Ag1 O6 Pt1 Pu1 (space group P$\bar{3}$1c)
functional: r2SCAN
unit-cell volume (Z = 2): 242.8 Å³

Cd3 Ge3 Ni4 (space group P2/m)
functional: PBEsol
unit-cell volume: 153.4 Å³
number of atoms in the cell: 10
volume per atom: 15.34 Å³

Pb5 Se7 Sn1 Zn1 (space group R3m)
functional: GFN1-xTB (tight binding)
unit-cell volume (hexagonal axes): 1048 Å³
number of formula units Z: 3

RuGa2Al6 (space group P-62m)
functional: PBEsol
unit-cell volume: 142.4 Å³
number of formula units Z: 1
volume per atom: 15.83 Å³

TlAlSi2S6 (space group I4/mcm)
functional: r2SCAN+rVV10
unit-cell volume (Z = 4): 1032 Å³

tetragonal perovskite PTO
functional: PW91
unit-cell volume (Z = 1): 69.97 Å³

B4 Be2 Lu3 Ru9 (space group P6/mmm)
functional: r2SCAN
unit-cell volume (18 atoms): 238.5 Å³

Al15 O48 Pd1 Y16 (space group P$\bar{1}$)
functional: r2SCAN0
unit-cell volume: 810.4 Å³
number of atoms in the cell: 80
volume per atom: 10.13 Å³

VSi2P4 (space group R3m)
functional: r2SCAN
unit-cell volume (hexagonal axes): 401.7 Å³
number of atoms in the cell: 21

Pt1 Se1 Te1 (space group P$\bar{3}$m1)
functional: r2SCAN+D3(BJ)
unit-cell volume: 134.9 Å³
number of formula units Z: 2

rock-salt nickel hydride
functional: LDA
unit-cell volume (Z = 4): 48.02 Å³

Au1 Li1 O2 (space group C2/m)
functional: r2SCAN+rVV10
unit-cell volume: 88.16 Å³
number of atoms in the cell: 8
volume per atom: 11.02 Å³

VCo2Ni (space group R-3m)
functional: r2SCAN
remark: doubtful
unit-cell volume (hexagonal axes, Z = 9): 391.2 Å³

S4 Si1 Tl4 (space group P$\bar{4}$2$_1$c)
functional: PBE
unit-cell volume: 565.9 Å³
number of atoms in the cell: 18
volume per atom: 31.44 Å³

Heusler Ni$_2$MgIn
functional: PET-OMat-S (machine-learned potential)
unit-cell volume: 235.4 Å³
number of formula units Z: 4
volume per atom: 14.71 Å³

Mg1 Pt2 Sc1 Y1 (space group I$\bar{4}$m2)
functional: HSE06
unit-cell volume (Z = 2): 208.3 Å³
volume per atom: 20.83 Å³